NbMnB4 (P6/mmm)
functional: r²SCAN
B–B nearest-neighbor distance: 1.75 Å
d_NN(Mn–B): 2.32 Å
d_NN(Nb–B): 2.44 Å

triclinic WCl3 (tungsten chloride) (P1, #1)
functional: r2SCAN+U+rVV10
d_NN(W–Cl): 2.33 Å

bandylite (Cu[B(OH)4]Cl)
functional: r2SCAN+U
d_NN(H–O): 0.97 Å
d_NN(B–O): 1.47 Å
d_NN(Cu–O): 1.96 Å
d_NN(H–Cl): 2.26 Å

tetragonal intermetallic CrNi2Rh (P4/mmm, #123)
functional: r²SCAN
d_NN(Cr–Rh): 2.55 Å
Ni–Ni nearest-neighbor distance: 2.55 Å

tetragonal intermetallic HfZr2Zn2 (P4/mbm, #127)
functional: r²SCAN
Zn–Zn nearest-neighbor distance: 2.57 Å
d_NN(Zr–Zn): 2.76 Å
d_NN(Hf–Zn): 3.01 Å

tetragonal Gd2SnH2 (gadolinium tin hydride) (I4/mmm, #139)
functional: r²SCAN
d_NN(Gd–H): 2.28 Å
d_NN(Gd–Sn): 3.29 Å

orthorhombic intermetallic Y6Rh5In (Immm, #71)
functional: r²SCAN
d_NN(Y–Rh): 2.94 Å
d_NN(Y–In): 3.08 Å

Li7Ti5O12 (P1)
functional: r2SCAN+U
d_NN(Ti–O): 1.95 Å
d_NN(Li–O): 2.06 Å

orthorhombic intermetallic Ta2NbRh3 (Pmma, #51)
functional: r²SCAN
d_NN(Nb–Rh): 2.73 Å
d_NN(Ta–Rh): 2.73 Å

CsSm2CuS4 (Cmcm)
functional: r2SCAN+rVV10
d_NN(Cu–S): 2.33 Å
d_NN(Sm–S): 2.74 Å
d_NN(Cs–S): 3.33 Å

triclinic Ti7W6O30 (titanium tungsten oxide) (P1, #1)
functional: r2SCAN+U
d_NN(W–O): 1.78 Å
d_NN(Ti–O): 1.82 Å

tetragonal intermetallic Ca3LaPt4 (P4/mmm, #123)
functional: r²SCAN
d_NN(Ca–Pt): 3.04 Å
d_NN(La–Pt): 3.05 Å

Nb4FeRu5 (C2/m)
functional: r²SCAN
d_NN(Nb–Ru): 2.58 Å
d_NN(Nb–Fe): 2.63 Å
d_NN(Fe–Ru): 2.67 Å

orthorhombic CaLa2Fe3O9 (calcium lanthanum iron oxide) (Pnma, #62)
functional: r2SCAN+U
d_NN(Fe–O): 1.92 Å
d_NN(Ca–O): 2.37 Å
d_NN(La–O): 2.42 Å

hexagonal BaF2
functional: r²SCAN
d_NN(Ba–F): 2.54 Å

monoclinic SrSnSi (strontium tin silicide) (C2/m, #12)
functional: r²SCAN
Si–Si nearest-neighbor distance: 2.41 Å
d_NN(Sn–Si): 2.70 Å
d_NN(Sr–Si): 3.19 Å

hexagonal intermetallic Zr3NiRu2Ga3 (P-62m, #189)
functional: r²SCAN
d_NN(Ni–Ga): 2.47 Å
d_NN(Ru–Ga): 2.70 Å
d_NN(Zr–Ru): 2.75 Å

Hf3GeAs2 (Immm)
functional: r²SCAN
d_NN(Hf–Ge): 2.68 Å
d_NN(Hf–As): 2.70 Å

monoclinic LiP (lithium phosphide) (P2_1/c, #14)
functional: r²SCAN
P–P nearest-neighbor distance: 2.21 Å
d_NN(Li–P): 2.57 Å

orthorhombic TiNbP (titanium niobium phosphide) (Pnma, #62)
functional: r²SCAN
d_NN(Nb–P): 2.49 Å
d_NN(Ti–P): 2.58 Å

monoclinic Sc2Mn2Ge2C (C2/m, #12)
functional: r²SCAN
d_NN(Mn–C): 1.86 Å
d_NN(Sc–C): 2.41 Å
d_NN(Mn–Ge): 2.42 Å

monoclinic intermetallic Y2Zn6Al (C2/m, #12)
functional: r²SCAN
Zn–Zn nearest-neighbor distance: 2.51 Å
d_NN(Zn–Al): 2.54 Å
d_NN(Y–Zn): 2.99 Å

Na2Tl2Cl7 (C2/m)
functional: r2SCAN+rVV10
d_NN(Tl–Cl): 2.55 Å
d_NN(Na–Cl): 2.82 Å

tetragonal Ca2Pd4Ge3Sb (P-4m2, #115)
functional: r²SCAN
d_NN(Pd–Ge): 2.45 Å
d_NN(Pd–Sb): 2.65 Å
d_NN(Ca–Pd): 3.31 Å